DFT results

Calculations on chalcopyrite CuAlSe2 [I-42d] with PET-OMAD-S (machine-learned potential) yield a unit cell volume (16 atoms) of 340.7 Å³ and a volume per atom of 21.29 Å³.

With r²SCAN, we obtain for NaBrF2 [P63/mmc, no. 194] a unit cell volume (8 atoms) of 144.6 Å³.

Calculations on BaO [F-43m, no. 216] with LDA yield a unit cell volume of 195.0 Å³ and a number of formula units Z of 4.

With WC, we obtain for ordered GaSb0.25P0.75 [P-43m, no. 215] a unit cell volume (8 atoms) of 179.3 Å³ and a volume per atom of 22.41 Å³.

With PET-OMat-S (machine-learned potential), we obtain for NiC2O4 [P21/c, no. 14] a unit cell volume (14 atoms) of 144.7 Å³.

With PBE, we obtain for Ge2SiO6 [Fdd2, no. 43] a unit cell volume (Z = 8) of 1164 Å³.

Calculations on In3AsS2 [C2/m, no. 12] with HSE06 yield a unit cell volume of 270.0 Å³, a number of atoms in the cell of 12 and a volume per atom of 22.50 Å³.

With r²SCAN, we obtain for CoRu2Ir9 [P4/mmm, no. 123] a unit cell volume (12 atoms) of 166.4 Å³.

With r²SCAN, we obtain for La3O2F5 [Pnma] a unit cell volume (Z = 4) of 617.2 Å³.

Calculations on Cu2CaSiS3Se [Cm, no. 8] with PET-MAD-S 1.6+D3(BJ) (machine-learned potential) yield a unit cell volume (Z = 2) of 316.6 Å³ and a volume per atom of 19.79 Å³.

With r²SCAN, we obtain for zinc-blende AlP [F-43m, no. 216] a unit cell volume (8 atoms) of 163.9 Å³ and a volume per atom of 20.48 Å³.

Calculations on CsHgPuSe3 [Cmcm, no. 63] with r2SCAN+rVV10 yield a unit cell volume (24 atoms) of 761.3 Å³ and a volume per atom of 31.72 Å³.